First-principles data

compound & symmetry & functional & C11 [GPa] & C12 [GPa] & C13 [GPa] & C22 [GPa] & C23 [GPa] & C33 [GPa] \\
\hline
La3RhC4 & C2/m & DFT-r2SCAN & 250 & 41.5 & 74.3 & 153 & 69.2 & 127 \\